HgO2Rb2 (I4/mmm) by r2SCAN => CV,m at 50 K 56.0 J/(mol K), CV,m at 100 K 85.0 J/(mol K), CV,m at 200 K 104.5 J/(mol K), CV,m at 298 K 113.0 J/(mol K), CV,m at 600 K 121.0 J/(mol K), CV,m at 1000 K 123.5 J/(mol K)
a-Hf0.59Nb0.29Y0.12O2.08 by r²SCAN+rVV10 (remark: a learned potential made the glass) => vibrational entropy (300 K) 2.39 k_B per atom, zero-point energy 68.7 meV/atom
S22Tm15 (C2/m) by r2SCAN => energy above the convex hull 13 meV/atom, density of states at the Fermi level 0.06 per eV per atom, Sommerfeld constant without mass enhancement 5.5 mJ/(mol K²), density ρ 6.55 g/cm^3
O6RhSbSn (P4_2nm) by r2SCAN => vibrational entropy at 50 K 5.4 J/(mol K), vibrational entropy at 100 K 29.7 J/(mol K), vibrational entropy at 200 K 91.8 J/(mol K), vibrational entropy at 298 K 149.4 J/(mol K), vibrational entropy at 600 K 279.0 J/(mol K), vibrational entropy at 1000 K 387.0 J/(mol K)
C7H6BFO3 (P-1) by r²SCAN+rVV10 => vibrational entropy at 50 K 29 J/(mol K), vibrational entropy at 100 K 70 J/(mol K), vibrational entropy at 200 K 140 J/(mol K), vibrational entropy at 298 K 202 J/(mol K), vibrational entropy at 600 K 365 J/(mol K), vibrational entropy at 1000 K 533 J/(mol K)
CsZnH3 (P21/c) by r2SCAN => CV,m at 50 K 35.5 J/(mol K), CV,m at 100 K 47.0 J/(mol K), CV,m at 200 K 63.0 J/(mol K), CV,m at 298 K 75.5 J/(mol K), CV,m at 600 K 99.5 J/(mol K), CV,m at 1000 K 113.0 J/(mol K)
Ba6Ca5 (Immm) by r2SCAN => energy above the convex hull 61 meV/atom, atomization energy per atom 2.00 eV atom⁻¹, density of states at the Fermi level 0.74 per eV per atom, Sommerfeld constant without mass enhancement 19.1 mJ/(mol K²), density ρ 2.72 g/cm^3
AlCo5 (P-62m), at 2 GPa by PBEsol+DMFT => electronic specific-heat coefficient γ 60.24 mJ/(mol K²)